MoSi2N4/SnSe2 vdW heterojunction
functional: r²SCAN+rVV10
binding energy: 15.9 meV/Å²
spacing: 3.43 Å
interface dipole: -0.123 eV